Calculated properties

Mn4FeS5 (space group C2/m) by r2SCAN -> unit cell volume 721.2 Å³, number of formula units Z 4
YRh2Si2 (space group I4/mmm) by r2SCAN -> unit cell volume 162.5 Å³, number of formula units Z 2
Li2CaSiS4 (space group I-42m) by optB86b-vdW -> unit cell volume (16 atoms) 305.3 Å³
TiGeO4 (space group P-42_1m) by BLYP -> unit cell volume (12 atoms) 126.6 Å³
Na6PdI8 (space group I4/mmm) by r2SCAN+rVV10 -> unit cell volume (Z = 2) 998.7 Å³
BaSr5As3 (space group R-3) by r2SCAN -> unit cell volume (hexagonal axes) 7456 Å³, number of atoms in the cell 216
Co3PtAl2 (space group Cm) by HSE06 (remark: doubtful) -> unit cell volume 159.3 Å³, number of atoms in the cell 12
Pu2Pt2In (space group P4/mbm) by LDA (remark: not the ground state) -> unit cell volume 208.8 Å³, number of formula units Z 2
ZrSi2O6 (space group C222) by PBEsol -> unit cell volume (Z = 2) 309.3 Å³, volume per atom 17.19 Å³
Ba2CaGe2O7 (space group P-42_1m) by r2SCANh -> unit cell volume (24 atoms) 422.2 Å³
Ag2BeSiTe4 (space group I-4) by HSE06+D3 -> unit cell volume 424.3 Å³, number of formula units Z 2
YCuO3 (space group R-3c) by r2SCAN -> unit cell volume (hexagonal axes, Z = 6) 319.3 Å³, volume per atom 10.64 Å³
Ag4Pb2S2Te3Se (space group P1) by vdW-DF2 -> unit cell volume 413.8 Å³, number of atoms in the cell 12
AuCu4In (space group Cmmm) by r2SCAN -> unit cell volume 167.7 Å³, number of atoms in the cell 12, volume per atom 13.97 Å³
Cu2AgTaSe4 (space group P-42m) by PBEsol -> unit cell volume (Z = 1) 190.6 Å³
ScNbSe4 (space group P2/c) by r2SCAN+rVV10 -> unit cell volume 286.0 Å³, number of formula units Z 2